Calculated properties

* orthorhombic Zn₃Ag (space group Cmmm): r²SCAN+D3(BJ) volume of the unit cell 116.1 Å³, number of formula units Z 2, volume per atom 14.51 Å³
* orthorhombic TlFeBr₃ (space group Pnma): r²SCAN+rVV10 volume of the conventional unit cell (Z = 4) 545.6 Å³
* monoclinic LaNiSn (space group C2/m): r²SCAN unit-cell volume (Z = 4) 280.6 Å³, volume per atom 23.38 Å³
* MgIr2Si (space group Fm-3m): GGA-PBEsol unit cell volume (Z = 4) 213.2 Å³, volume per atom 13.32 Å³
* cubic KEuHfCrO₆ (space group F4̄3m): GGA-PBEsol conventional cell volume 478.7 Å³, number of formula units Z 4
* orthorhombic Li₂SiSSe₂ (space group Imm2): HSE06 unit-cell volume (12 atoms) 255.5 Å³
* tetragonal Cd₄GeS₅ (space group I4/mmm): r²SCAN+SOC cell volume (20 atoms) 403.1 Å³
* orthorhombic Al₄N₂AsSb (space group Pmm2): HSE06 unit cell volume (8 atoms) 131.4 Å³
* triclinic AgCu₇Ga₈O₁₆ (space group P1): r²SCAN unit-cell volume 393.0 Å³, number of atoms in the cell 32
* rhombohedral MgPb₂Sn₂Te₅ (space group R3m): SevenNet-0 (machine-learned potential) unit cell volume (hexagonal axes) 978.1 Å³, number of atoms in the cell 30
* hexagonal Gd₂Tl (space group P6₃/mmc): GGA-PBEsol unit cell volume (Z = 2) 166.2 Å³, volume per atom 27.70 Å³
* cubic lithium sulphide: PET-OMATPES (a learned potential that was trained on r²SCAN), at its own relaxed structure and not DFT's volume of the conventional unit cell (Z = 4) 182.6 Å³, volume per atom 15.22 Å³
* monoclinic SnTe₂ (tin ditelluride) (space group P2₁/c): r²SCAN+D3(BJ) unit cell volume (12 atoms) 445.3 Å³
* Ru2Co3Ni (space group Pm): r²SCAN unit cell volume (12 atoms) 141.7 Å³, volume per atom 11.81 Å³
* RbTlS2 (space group P-6m2): PBEsol+D3(BJ) cell volume (Z = 1) 114.8 Å³, volume per atom 28.70 Å³
* Heusler Rh₂CuSn: r²SCANh volume of the unit cell 230.9 Å³, number of formula units Z 4
* orthorhombic Pd₄AgZn₃ (space group Pmmm): r²SCAN unit cell volume 116.1 Å³, number of formula units Z 1, volume per atom 14.51 Å³
* ScOCl (space group R-3m): r²SCAN volume of the conventional unit cell (hexagonal axes) 303.7 Å³, number of formula units Z 6
* orthorhombic NbZnGa (space group Amm2): r²SCAN unit cell volume 360.2 Å³, number of atoms in the cell 24
* orthorhombic Nb₇C₂N₅ (space group Immm): PET-OMAD-S (machine-learned potential) unit cell volume (Z = 2) 299.1 Å³
* triclinic Ba₂SrV₃O₉ (space group P1): PBE+U conventional cell volume 393.3 Å³, number of atoms in the cell 30
* SrGaSiH (space group P3m1): SevenNet-l3i5 (machine-learned potential) cell volume 75.53 Å³, number of formula units Z 1
* cubic CaTl₃ (space group Pm3̄m): r²SCAN volume of the conventional unit cell (Z = 1) 112.3 Å³, volume per atom 28.08 Å³
* SrLa2Sn2 (space group P4/mbm): r²SCAN+SOC unit-cell volume 346.0 Å³, number of formula units Z 2